Calculated properties

K$_{2}$Ru(SO$_{4}$)$_{2}$·6H$_{2}$O (P2$_{1}$/c) was studied in r²SCAN, where its slope of E$_{g}$ versus pressure equals 56.9 meV/GPa, its calculated slope of E$_{g}$ versus the natural logarithm of volume equals -1.66 eV, its calculated rate of change of the minimum vertical gap with the natural logarithm of volume equals -1.46 eV and its incompressibility K equals 29.2 GPa.
FeO$_{2}$Zn (Pca2$_{1}$) was studied in r2SCAN+U, where its crystallographic density D$_{x}$ equals 5.24 g/cc and its energy above the convex hull of competing phases equals 43 meV atom⁻¹.
AuBr$_{6}$Pb$_{2}$ (P2$_{1}$/c) was studied in r2SCAN+rVV10, where its E$_{hull}$ equals 29 meV atom⁻¹, its cohesive energy of the solid equals 2.83 eV per atom, its crystallographic density D$_{x}$ equals 6.72 g/cc and its formation energy with SOC equals -0.658 eV per atom.
Ba$_{2}$N$_{2}$PtRh (Pmmm) was studied in r²SCAN, where its heat of formation equals -0.69 eV per atom.